First-principles data

F10 Rb1 Sm3 [Fm-3m], temperature: 300 K / r2SCAN / phonon frequency below which 50% of the heat is carried for a grain size of 100 nm: 48 1/cm / phonon frequency below which 90% of the heat is carried for a grain size of 100 nm: 185 1/cm
2H-AuAlO2 [P6_3/mmc], temperature: 300 K / r2SCAN / phonon frequency below which 50% of the heat is carried for a grain size of 100 nm: 150 1/cm / phonon frequency below which 90% of the heat is carried for a grain size of 100 nm: 389 1/cm
Li3AmSb2 [P-3m1], at 300 K / r2SCAN / phonon frequency below which 50% of the heat is carried for a grain size of 100 nm: 46 1/cm / phonon frequency below which 90% of the heat is carried for a grain size of 100 nm: 78 1/cm
Li1 N8 Nd1 P4 [Pnma], temperature: 600 K / r2SCAN / phonon frequency below which 50% of the heat is carried for a grain size of 100 nm: 86 1/cm / phonon frequency below which 90% of the heat is carried for a grain size of 100 nm: 478 1/cm
CuZn2MnSe4 [I-42m], at 300 K / r2SCAN / phonon frequency below which 50% of the heat is carried for a grain size of 100 nm: 51 1/cm / phonon frequency below which 90% of the heat is carried for a grain size of 100 nm: 107 1/cm
Ge1 K1 S4 Tb1 [P2_1], temperature: 600 K / r²SCAN+rVV10 / phonon frequency below which 50% of the heat is carried for a grain size of 100 nm: 35 1/cm / phonon frequency below which 90% of the heat is carried for a grain size of 100 nm: 132 1/cm
half-Heusler NdPdBi, temperature: 300 K / r²SCAN+rVV10 / phonon frequency below which 50% of the heat is carried for a grain size of 100 nm: 63 1/cm / phonon frequency below which 90% of the heat is carried for a grain size of 100 nm: 106 1/cm
SnP2O7 (tin(IV) pyrophosphate) [P2_1/c], temperature: 300 K / r2SCAN / phonon frequency below which 50% of the heat is carried for a grain size of 100 nm: 83 1/cm / phonon frequency below which 90% of the heat is carried for a grain size of 100 nm: 325 1/cm
As1 Ca1 Na1 O4 [Pnma], temperature: 600 K / r2SCAN / phonon frequency below which 50% of the heat is carried for a grain size of 100 nm: 70 1/cm / phonon frequency below which 90% of the heat is carried for a grain size of 100 nm: 162 1/cm
rhabdophane-type yttrium phosphate, temperature: 600 K / r2SCAN / phonon frequency below which 50% of the heat is carried for a grain size of 100 nm: 71 1/cm / phonon frequency below which 90% of the heat is carried for a grain size of 100 nm: 483 1/cm
Ag1 Ba1 La1 Te3 [Cmcm], temperature: 300 K / r²SCAN+rVV10 / phonon frequency below which 50% of the heat is carried for a grain size of 100 nm: 37 1/cm / phonon frequency below which 90% of the heat is carried for a grain size of 100 nm: 96 1/cm
protoenstatite (magnesium metasilicate), temperature: 600 K / r2SCAN / phonon frequency below which 50% of the heat is carried for a grain size of 100 nm: 138 1/cm / phonon frequency below which 90% of the heat is carried for a grain size of 100 nm: 513 1/cm
CrN (chromium nitride) [P6_3/mmc], temperature: 600 K / r2SCAN / phonon frequency below which 50% of the heat is carried for a grain size of 100 nm: 192 1/cm / phonon frequency below which 90% of the heat is carried for a grain size of 100 nm: 357 1/cm
O6 Rh1 Sr3 Yb1 [R-3c], temperature: 300 K / r2SCAN / phonon frequency below which 50% of the heat is carried for a grain size of 100 nm: 79 1/cm / phonon frequency below which 90% of the heat is carried for a grain size of 100 nm: 191 1/cm
Al2 O4 Sn1 [Ama2], temperature: 600 K / r2SCAN / phonon frequency below which 50% of the heat is carried for a grain size of 100 nm: 79 1/cm / phonon frequency below which 90% of the heat is carried for a grain size of 100 nm: 464 1/cm
Al4 B2 Co1 O10 [P2_1/c], temperature: 600 K / r²SCAN+U / phonon frequency below which 50% of the heat is carried for a grain size of 100 nm: 125 1/cm / phonon frequency below which 90% of the heat is carried for a grain size of 100 nm: 427 1/cm
Na2 O7 Sb4 [C2/c], temperature: 300 K / r2SCAN / phonon frequency below which 50% of the heat is carried for a grain size of 100 nm: 38 1/cm / phonon frequency below which 90% of the heat is carried for a grain size of 100 nm: 227 1/cm
P1 Rh1 S4 [P-1], temperature: 300 K / r²SCAN+rVV10 / phonon frequency below which 50% of the heat is carried for a grain size of 100 nm: 74 1/cm / phonon frequency below which 90% of the heat is carried for a grain size of 100 nm: 169 1/cm
PtP2 [Pnnm], at 300 K / r2SCAN / phonon frequency below which 50% of the heat is carried for a grain size of 100 nm: 119 1/cm / phonon frequency below which 90% of the heat is carried for a grain size of 100 nm: 285 1/cm
La3 Rb4 S8 Y1 [R-3m], temperature: 600 K / r²SCAN+rVV10 / phonon frequency below which 50% of the heat is carried for a grain size of 100 nm: 48 1/cm / phonon frequency below which 90% of the heat is carried for a grain size of 100 nm: 105 1/cm
weberite-type Ho3TaO7, temperature: 300 K / r2SCAN / phonon frequency below which 50% of the heat is carried for a grain size of 100 nm: 60 1/cm / phonon frequency below which 90% of the heat is carried for a grain size of 100 nm: 267 1/cm
Zn2SnSe4 [I-4], at 600 K / r²SCAN+rVV10 / phonon frequency below which 50% of the heat is carried for a grain size of 100 nm: 44 1/cm / phonon frequency below which 90% of the heat is carried for a grain size of 100 nm: 79 1/cm
WO2F2 (tungsten difluoride dioxide) [Cmcm], temperature: 300 K / r²SCAN+rVV10 / phonon frequency below which 50% of the heat is carried for a grain size of 100 nm: 109 1/cm / phonon frequency below which 90% of the heat is carried for a grain size of 100 nm: 376 1/cm
Li4Al3Ge3O12Cl sodalite, temperature: 600 K / r2SCAN / phonon frequency below which 50% of the heat is carried for a grain size of 100 nm: 60 1/cm / phonon frequency below which 90% of the heat is carried for a grain size of 100 nm: 128 1/cm